Formula, Symmetry, Method, Remark, Formation energy [eV/atom]
W3Sn, Pm-3n, RPA@r2SCAN, -, 0.32
YW4B, Cm, r2SCAN, -, -0.10
NdCuO3, Pbcm, r2SCAN, -, -2.21
Ca8Ni3Pt, Pm, PBEsol, -, -0.25
La4AgPdSn8, Cm, PET-OMat-S (machine-learned potential), -, -0.67
Ti5W, Amm2, RPA@r2SCAN, -, 0.09
Co3Si, Fm-3m, PBEsol, -, -0.30
CuGeAs2, I-42d, HSE06, -, 0.01
Ga2SiS, I-42d, r2SCAN, -, -0.34
MnV2Te4, Cm, r2SCAN, doubtful: it includes the strain energy of another functional's geometry, -0.38
NbSe4, P4/mcc, PBEsol, -, -0.59
Y2InCu3, P4mm, PET-OMat-S (machine-learned potential), -, -0.21
Rh2RuIrSe8, P2/m, r2SCAN, -, -0.42
NiIr2, C2/m, r2SCAN, -, 0.06
NaSr2LaBe8N8, P422, r2SCAN, -, -1.18
Tl2MgNiAl10F36, P-1, r2SCAN, -, -3.63